{"formula": "monoclinic SnGe2Si5", "sg": "No. 8", "xc": "DFT-PBE", "cell volume [Å³]": 368.1, "number of formula units Z": 2, "volume per atom [Å³]": 23.01}
{"formula": "orthorhombic Sn2ZnPb3Te6", "sg": "No. 38", "xc": "rev-vdW-DF2", "cell volume (24 atoms) [Å³]": 812.6}